{"compound": "orthorhombic GaLaOS2", "space_group": "Pbcm", "method": "r²SCAN+rVV10", "unit-cell volume [Å³]": 366.6, "number of atoms in the cell": 20}
{"compound": "tetragonal MnVHfC", "space_group": "I4mm", "method": "DFT-r2SCAN", "unit-cell volume [Å³]": 106.6, "number of formula units Z": 2}
{"compound": "tetragonal Sn2Fe", "space_group": "P4/mmm", "method": "optB88-vdW", "unit cell volume [Å³]": 63.82, "number of formula units Z": 1}
{"compound": "tetragonal RhHfLa", "space_group": "P4/nmm", "method": "r²SCAN+rVV10", "unit cell volume [Å³]": 143.8, "number of atoms in the cell": 6}
{"compound": "tetragonal MgSr5N2Sb2", "space_group": "I4/mmm", "method": "DFT-HSE06", "volume of the conventional unit cell [Å³]": 516.1, "number of formula units Z": 2}
{"compound": "monoclinic CuCsO2", "space_group": "C2/c", "method": "r²SCAN+U", "unit cell volume [Å³]": 351.4, "number of formula units Z": 4}
{"compound": "orthorhombic Zn2Cd3S3Se2", "space_group": "Imm2", "method": "DFT-PBEsol", "unit-cell volume [Å³]": 472.4, "number of atoms in the cell": 20}
{"compound": "Pt4NiHg", "space_group": "P4/mmm", "method": "DFT-HSE06", "unit-cell volume (6 atoms) [Å³]": 92.08}
{"compound": "MnFe2PtNi2", "space_group": "P4mm", "method": "DFT-r2SCAN", "remark": "doubtful", "unit cell volume (6 atoms) [Å³]": 75.32, "volume per atom [Å³]": 12.55}
{"compound": "monoclinic Al4TeS3Se2", "space_group": "Cm", "method": "DFT-PBEsol", "volume of the conventional unit cell [Å³]": 523.1, "number of formula units Z": 2, "volume per atom [Å³]": 26.15}
{"compound": "tetragonal Ru3Ta", "space_group": "I4/mmm", "method": "DFT-HSE06", "unit cell volume [Å³]": 114.8, "number of atoms in the cell": 8}
{"compound": "tetragonal Cr7MnSr16Sb8O48", "space_group": "I4/m", "method": "DFT-HSE06", "cell volume (160 atoms) [Å³]": 1947, "volume per atom [Å³]": 12.17}